First-principles data

triclinic SnGe<sub>2</sub>Si<sub>4</sub> (P1) / r2SCAN+rVV10 / density of states within about 0.4 eV of the Fermi level 0.088 states/eV per atom
rhombohedral niobium tungsten selenide (Nb<sub>4</sub>WSe<sub>10</sub>) (R3m), ε<sub>biax</sub> = +3% in the (0001) plane / GFN1-xTB (tight binding) / density of states within about 0.4 eV of the Fermi level 0.873 states/eV per atom